Simulation summary

Within DFT-PBEsol, Ca8Ge7AsO24 (P-1, triclinic) is found to have a magnetization M of 0.00 Bohr magnetons per atom. I-42d SiO2(100) on Pm-3m ScF3(110) was studied in r2SCAN+rVV10, where its smallest cross-interface atomic separation equals 1.62 Å. Within PET-OMAD-S (machine-learned potential), ZrHgSe2 (R-3m, rhombohedral) is found to have an average volume per atom of 25.5 A^3/atom. Within r2SCAN+rVV10, BaAu2GeSe3S (P1, triclinic) is found to have an average phonon frequency of the Ba atoms of 67 cm^-1, an average phonon frequency of the Au atoms of 74 cm^-1, an average phonon frequency of the Ge atoms of 201 cm^-1, an average phonon frequency of the Se atoms of 149 cm^-1 and an average phonon frequency of the S atoms of 245 cm^-1. Ca2RhIr2 (Immm, orthorhombic) was studied in DFT-r2SCAN, where its magnetization M equals 0.00 Bohr magnetons per atom. Within r2SCAN+rVV10, KLiThSe3 (Cmcm, orthorhombic) is found to have a splitting of the top two valence bands of 0.00 eV. CaMnFeGe2 (I-4m2, tetragonal) was studied in DFT-r2SCAN, where its magnitude of the Ge quadrupole coupling constant equals 38.1 MHz and its position of the highest-frequency peak in the germanium NQR spectrum equals 6.33 MHz. Ag4TeS7 (P1, triclinic) (+3.6% equibiaxial strain in (001), other strain components zero) was studied in DFT-PBEsol (remark: doubtful), where its mean high-frequency relative permittivity equals 8.740 and its long-wavelength index of refraction (isotropic average) equals 2.956. GaAlSb2 (I-42d, tetragonal) was studied in B3PW91, where its computed direct band gap equals 1.705 eV. CaIr3Ga4 (P4/mmm) was studied in DFT-r2SCAN, where its interband part of Im ε(ω) at a photon energy of 3 eV equals 11 and its interband part of Im ε(ω) at a photon energy of 5 eV equals 5.7. BaLuFe4O7 (P2_1, monoclinic) was studied in r2SCAN+U (remark: without LO-TO splitting), where its highest optical phonon frequency at Γ equals 640 cm^-1. Ti2RhCu (P4/mmm, tetragonal) was studied in DFT-r2SCAN, where its mean Bader atomic volume of titanium equals 10.3 Å3, its mean Bader atomic volume of rhodium equals 20.4 Å3 and its mean Bader atomic volume of copper equals 17.0 Å3. amorphous Si–Zr–O–N (31 at.% Si, 9.8 at.% Zr, 14.2 at.% O and 45 at.% N) was studied in r2SCAN with HSE06's shift (remark: a learned potential made the glass), where its computed Tauc band gap equals 3.480 eV and its n at 633 nm equals 2.175. Within DFT-r2SCAN, TiRhPdZn (I-4m2, tetragonal) is found to have a magnitude of the Zn quadrupole coupling constant of 4.15 MHz and a position of the highest-frequency peak in the zinc NQR spectrum of 1.24 MHz. Within DFT-PBEsol, YIn2GaN4 (Pm) is found to have a lowest zone-center optical phonon frequency (negative if imaginary) of 82.19 cm^-1. ilmenite-type TiSnO3 (R-3) was studied in r2SCAN + SOC, where its a-axis Seebeck coefficient αa (undoped, T = 900 K) equals 501 uV/K and its undoped c-axis Seebeck coefficient at 900 K equals 402 uV/K. Measurements on Cu4SnS4 (Pnma) find a formation enthalpy of -327.7 kJ/mol, or -0.3774 eV/atom (298 K, EMF). Cu4SnS4 (Pnma, orthorhombic) was studied in DFT-r2SCAN, where its ΔEf equals -0.33 eV/atom. P3_221 SiO2(10-10) deposited on Pnma SrCO3(100), lattice match 2 was studied in r2SCAN+rVV10, where its smallest cross-interface atomic separation equals 1.66 Å. Within DFT-r2SCAN, Ca2MgPd3Si4 (P-4m2, tetragonal) (remark: metallic, and in good metals electrons carry most of the heat) is found to have a bulk/shear modulus ratio of 2.89, a longitudinal speed of sound of 5.41 km/s, a transverse sound velocity of 2.63 km/s, an average sound speed v_avg of 2.96 km/s, a Debye temperature θD of 336 K and a minimum lattice thermal conductivity of 0.86 W m-1 K-1. Within DFT-r2SCAN, the (010) PbHf3O8 surface (P2, monoclinic) is found to have a surface energy γ of 1.22 J m⁻². Within diffusion Monte Carlo on cohesion (with LDA's fixed nodes, against r2SCAN), BaSiN2 (Cmce) is found to have a DMC correction to the cohesive energy of -0.04 eV/atom. NiNb2O6 (P321, trigonal) was studied in r2SCAN+U and HSE06, where its band center of the strongest IR absorption equals 294 cm^-1, its maximum IR mode intensity equals 2522 km/mol, its sum of IR intensities equals 15396 km/mol and its highest polar LO phonon frequency equals 870 cm^-1. Mg2Ti3O8 (C2/m, monoclinic) was studied in DFT-r2SCAN, where its ΔEf equals -3.20 eV/atom. Within DFT-HSE06, YbPdAu4 (F-43m, cubic) is found to have a ΔEf of -0.44 eV/atom. low-temperature LiGaSi2O6 clinopyroxene was studied in DFT-r2SCAN, where its 2p orbital population per O atom (occupied states) equals 5.1 and its VBM-referenced center of mass of the occupied O 2p partial DOS equals -2.52 eV. V2Cu2AlIn (P4/nmm, tetragonal) (2/2 superlattice) was studied in DFT-PBEsol, where its average volume per atom equals 14.1 A^3/atom. Y5Ir2Pb (I4/mcm, tetragonal) was studied in DFT-r2SCAN, where its ΔEf equals -0.78 eV/atom. Within r2SCAN+rVV10, CsMgBr3 (P63/mmc) is found to have a C11 of 34.8 GPa, a C12 of 11.5 GPa, a C13 of 5.5 GPa, a C33 of 50.8 GPa and a C44 of 3.4 GPa. Within DFT-r2SCAN, monoclinic CsHSO4 is found to have a C46 of -1.1 GPa. LaZn2GaGe (Imm2) was studied in DFT-r2SCAN, where its 4p orbital population per Ge atom (occupied states) equals 3.2 and its occupied Ge 4p band center relative to the Fermi level equals -3.36 eV. a bilayer with WSe2 on top of BiTeI was studied in r2SCAN+rVV10 (remark: unreliable, as it has next to no gap), where its interlayer binding energy equals 13.36 meV/Å^2 and its vertical distance between the layers equals 3.627 Å. VPt4 (I4/m, tetragonal) was studied in SevenNet-l3i5 (machine-learned potential) (remark: without LO-TO splitting), where its highest optical phonon frequency at Γ equals 187 cm^-1.